First-principles data

r2SCAN + SOC predicts that rhombohedral BaMg2V2O8 in R-3 has a valence-band spin splitting of 0.00 meV, a k-linear spin-splitting coefficient of the valence band of 0.00 eV Å, a conduction-band spin splitting Δc of 0.00 meV and a conduction-band spin-splitting coefficient α of 0.00 eV Å.
r2SCAN + SOC gives trigonal Na2Sn(PO4)2 in P-3 a valence-band spin splitting of 0.00 meV, a k-linear spin-splitting coefficient of the valence band of 0.00 eV Å, a conduction-band spin splitting Δc of 0.00 meV and a conduction-band spin-splitting coefficient α of 0.00 eV Å.